Computed values

monoclinic PdAu$_{4}$Zn (C2/m, No. 12) by r²SCAN => elastic tensor component C$_{11}$ 190 GPa, elastic tensor component C$_{12}$ 143 GPa, elastic tensor component C$_{13}$ 127 GPa, elastic tensor component C$_{22}$ 177 GPa, elastic tensor component C$_{23}$ 147 GPa, elastic tensor component C$_{33}$ 200 GPa
triclinic PdCrF$_{6}$ (P$\bar{1}$, No. 2) by r2SCAN+U => elastic tensor component C$_{45}$ -5.5 GPa, elastic tensor component C$_{46}$ 8.5 GPa, elastic tensor component C$_{56}$ 22.4 GPa
monoclinic Co$_{3}$(C$_{2}$O$_{4}$)(SeO$_{3}$)$_{2}$ (C2/m, No. 12) by r2SCAN+U => elastic tensor component C$_{44}$ 10.2 GPa, elastic tensor component C$_{55}$ 47.4 GPa, elastic tensor component C$_{66}$ 20.9 GPa, elastic tensor component C$_{15}$ 6.6 GPa, elastic tensor component C$_{25}$ 21.6 GPa, elastic tensor component C$_{35}$ 31.3 GPa
monoclinic NiGeSe$_{3}$ (C2/m, No. 12) by r2SCAN+rVV10 => elastic tensor component C$_{11}$ 37.2 GPa, elastic tensor component C$_{12}$ 12.2 GPa, elastic tensor component C$_{13}$ 14.5 GPa, elastic tensor component C$_{22}$ 159 GPa, elastic tensor component C$_{23}$ 14.2 GPa, elastic tensor component C$_{33}$ 26.7 GPa
tetragonal Ti$_{3}$WC$_{4}$ (I4/mmm, No. 139) by r²SCAN => elastic tensor component C$_{11}$ 643 GPa, elastic tensor component C$_{12}$ 133 GPa, elastic tensor component C$_{13}$ 131 GPa, elastic tensor component C$_{33}$ 630 GPa, elastic tensor component C$_{44}$ 209 GPa, elastic tensor component C$_{66}$ 210 GPa
orthorhombic Sr$_{2}$ZnP$_{2}$ (Ibam, No. 72) by r2SCAN+rVV10 => elastic tensor component C$_{44}$ 26.3 GPa, elastic tensor component C$_{55}$ 34.7 GPa, elastic tensor component C$_{66}$ 33.0 GPa
orthorhombic Pd$_{6}$Al$_{5}$ (Immm, No. 71) by r²SCAN => elastic tensor component C$_{44}$ 52.0 GPa, elastic tensor component C$_{55}$ 13.8 GPa, elastic tensor component C$_{66}$ 70.6 GPa
monoclinic C$_{15}$H$_{14}$O$_{3}$ (Pc, No. 7) by r2SCAN+rVV10 => elastic tensor component C$_{44}$ 3.1 GPa, elastic tensor component C$_{55}$ 15.1 GPa, elastic tensor component C$_{66}$ 1.8 GPa, elastic tensor component C$_{15}$ 14.6 GPa, elastic tensor component C$_{25}$ -0.7 GPa, elastic tensor component C$_{35}$ 2.8 GPa
Zn5SeS4 (I-4m2) by r²SCAN => elastic tensor component C$_{11}$ 131 GPa, elastic tensor component C$_{12}$ 34.4 GPa, elastic tensor component C$_{13}$ 61.6 GPa, elastic tensor component C$_{33}$ 103 GPa, elastic tensor component C$_{44}$ 47.8 GPa, elastic tensor component C$_{66}$ 21.1 GPa
monoclinic ZrTiNi$_{2}$Sn$_{2}$ (Pm, No. 6) by r²SCAN => elastic tensor component C$_{46}$ -0.2 GPa
Ba3Au2As4 (C2/m) by r2SCAN+rVV10 => elastic tensor component C$_{46}$ 0.4 GPa
breathing pyrochlore CuInCr$_{4}$Se$_{8}$ by r2SCAN+U and HSE06 => elastic tensor component C$_{11}$ 106 GPa, elastic tensor component C$_{12}$ 57.7 GPa, elastic tensor component C$_{44}$ 40.4 GPa